DFT (r2SCAN) predicts that Zn₂Pt₃O₈ [C2/m, no. 12] has an electron mass (at 18° from the normal to the ab plane) of 0.54 m_e, an electron mass (at 18° from a) of 2.7 m_e and an electron mass (along b) of 3.0 m_e.